Computed values

formula & space group & method & average Ca-site bond length (6 nearest neighbors) [Å] \\
\hline
Ca2ZnO3 & P2_1/m & DFT (PBEsol) & 2.335 \\